DFT results

monoclinic Sr₂ScSbO₆
functional: derived from HSE06, and from the study of self-trapping (r2SCAN, with the carrier's self-interaction removed), with any spin-orbit correction
calculated E_g (incl. any SOC shift) − small electron polaron level depth: 3.61 eV